rhombohedral In₂TeS in R3m by HSE06+D3 -> unit cell volume (hexagonal axes) 379.3 Å³, number of formula units Z 3
NaIr(SO4)2 in C2/m by DFT (r2SCAN) -> unit cell volume 293.8 Å³, number of atoms in the cell 24, volume per atom 12.24 Å³
orthorhombic strontium metaniobate (SrNb₂O₆) in Pnma by r2SCANh -> unit cell volume (Z = 4) 472.3 Å³
rhombohedral Ba₄Se₃ in R3̄m by r2SCAN+rVV10 -> unit cell volume (hexagonal axes, Z = 3) 871.3 Å³, volume per atom 41.49 Å³